Computed values

compound & symmetry & method & mean distance from the Hg site to its 2 nearest neighbours [Å] \\
\hline
Cs₂Rb₂Hg₂PAs & Pm & r2SCAN & 2.594 \\